| crystal | symmetry | method | width of the hyperbolic range of photon energy [eV] | chroma C* | lightness L* | redness a* | yellowness b* | least plasma energy over polarisations [eV] |
|---|---|---|---|---|---|---|---|---|
| LiGaAl | Cmcm | DFT-r2SCAN | 0.00 | 9 | 84 | -3 | -9 | 7.10 |
| tetragonal intermetallic SrTl$_2$In | No. 123 | DFT-r2SCAN | 0.00 | 4 | 93 | -1 | 3 | 7.26 |
| TiReRuGa | F-43m | DFT-r2SCAN | 0.00 | 11 | 74 | 0.00 | -11 | 4.91 |
| tetragonal Zr$_2$BC$_2$ | No. 139 | DFT-r2SCAN | 0.00 | 4 | 75 | 2 | -4 | 4.92 |
| hexagonal intermetallic SrCuGa | No. 194 | DFT-r2SCAN | 0.00 | 5 | 85 | -1 | 5 | 4.58 |
| Ca2GaGeN2 | P4mm | r²SCAN+rVV10 | 1.64 | 23 | 75 | 2 | 23 | 1.78 |
| cubic Zr$_3$InC (zirconium indium carbide) | No. 221 | DFT-r2SCAN | 0.00 | 11 | 76 | -1 | -11 | 3.26 |
| SrHg2Al2 | I4/mmm | DFT-r2SCAN | 0.00 | 2 | 83 | -1 | 1 | 5.20 |
| tetragonal Zr$_2$Cu | - | DFT-r2SCAN | 0.00 | 6 | 81 | -3 | -5 | 3.49 |
| RhIrO4 | P21/c | DFT-r2SCAN | 0.00 | 18 | 52 | 8 | -16 | 3.03 |
| LiZnGa | P63/mmc | DFT-r2SCAN | 0.00 | 3 | 84 | 2 | -2 | 6.43 |
| orthorhombic intermetallic SrPtGa | No. 62 | DFT-r2SCAN | 0.00 | 6 | 76 | -4 | 4 | 3.41 |
| B2 NiGa | - | DFT-r2SCAN | 0.00 | 7 | 72 | -7 | -2 | 7.40 |
| trigonal CaScMg$_6$B$_4$ (calcium scandium magnesium boride) | No. 156 | DFT-r2SCAN | 0.00 | 3 | 90 | 2 | 2 | 3.01 |
| CaZnIn2 | I4/mcm | r²SCAN+rVV10 | 0.00 | 2 | 91 | 0.00 | 2 | 5.39 |
| Ca2Pd2In | C2/c | DFT-r2SCAN | 0.00 | 10 | 83 | -1 | 10 | 2.53 |